First-principles data

At the r2SCAN+U level, CsTl2CeF6 [P21/c] shows a theoretical Eg (direct) of 1.54 eV and a theoretical energy gap including spin-orbit interaction of 1.32 eV. According to r2SCAN with the gap of HSE06, with independent particles, GaHfNbO6 [P42nm] has an optical constant k of the film at 193 nm of 1.43 and an optical constant n of the film at a wavelength of 193 nm of 1.97. According to r2SCAN shifted to the HSE06 gap, NaCaVO4 [Cmcm] has a refractive index for 589 nm light polarised parallel to the a-axis of 1.84, a refractive index at 589 nm for light polarized along b of 1.91 and an index of refraction along c at a wavelength of 589 nm of 1.90. According to r2SCAN, Y6NiSi2S14 [P3] has an electron DOS effective mass of 4.3 m₀, an effective density of states in the conduction band at room temperature of 2.3e+20 per cm³, an energy separation to the next conduction band of the same spin of 0.01 eV, a separation between Ec↑ and Ec↓ of 0.53 eV, an effective mass of a hole (m*h) of 4.4 m₀ and a mh* (DOS) of 5.0 m₀. According to r2SCAN, EuPS3 [P21/c] has a Eu rms displacement from equilibrium along a, ⟨u_a²⟩^(1/2), at 298 K of 0.125 Å, a u_rms(Eu) along b at 298 K of 0.111 Å, an rms displacement of Eu along c at 298 K of 0.114 Å, a P rms displacement from equilibrium along a, ⟨u_a²⟩^(1/2), at 298 K of 0.101 Å, a u_rms(P) along b at 298 K of 0.095 Å and an rms displacement of P along c at 298 K of 0.097 Å. At the r2SCAN+SOC level, Ba2NCl [R-3m] (remark: The undoped crystal's own electrons and holes change the coefficient by 10 μV/K or more up to 10¹⁸ per cm³ at 900 K, and the second set's often at heavier doping and lower temperature too. Those values hang on the gap, and on giving electrons and holes the same relaxation time. r2SCAN usually makes a gap too narrow. HSE06 gives these bands a gap of 1.88 eV) shows an intrinsic Seebeck coefficient along the a axis at 600 K of -674 uV/K, an intrinsic Seebeck coefficient along the a axis at 900 K of -520 uV/K, an intrinsic Seebeck coefficient along the c axis at 600 K of -859 uV/K and an intrinsic Seebeck coefficient along the c axis at 900 K of -656 uV/K. According to HSE06, CoFe2Se4 [C2/m] has a theoretical energy gap of 0.00 eV. According to HSE06, spinel Y2ZnS4 has a theoretical Eg (direct) of 1.64 eV and a theoretical energy gap including spin-orbit interaction of 1.61 eV.